Formula, Symmetry, Functional, Theoretical band gap Eg [eV]
hexagonal Ba1 Fe3 Ge2, "P63/mmc, No. 194", r²SCAN, 0.00